| formula | symmetry | method | result |
|---|---|---|---|
| K3Li(SeO4)2 | P-3m1 | r²SCAN | electron mass (in the ab plane) 0.61 m_e; electron mass (along c) 0.71 m_e |
| C7H12ClCuN5O6 | P-1 | r2SCAN+rVV10 | electron mass (at 17° from [1−1−1]) 20 m_e |
| TlAlVF6 | Imma | r2SCAN+U | electron mass (along a) 0.94 m_e; electron mass (along c) 2.5 m_e; electron mass (along b) 2.6 m_e |
| CsVH2Cl8 | C2/m | r2SCAN+rVV10 | electron mass (along a) 2.9 m_e; electron mass (along b) 3.1 m_e; electron mass (normal to the ab plane) 35 m_e |
| K2ZnPb | Cmcm | r²SCAN | electron mass (along c) 0.40 m_e; electron mass (along a) 0.71 m_e; electron mass (along b) 1.3 m_e |
| Sr2HgO2I2 | C2/m | r2SCAN+rVV10 | electron mass (at 4° from a) 0.40 m_e; electron mass (at 4° from the normal to the ab plane) 0.43 m_e; electron mass (along b) 0.55 m_e |
| HoSCl | Pmmn | r2SCAN+rVV10 | electron mass (along a) 0.47 m_e; electron mass (along c) 0.79 m_e; electron mass (along b) 1.6 m_e |
| LuAgTe2 | P-3m1 | r2SCAN+rVV10 | electron mass (in the ab plane) 0.38 m_e; electron mass (along c) 1.6 m_e |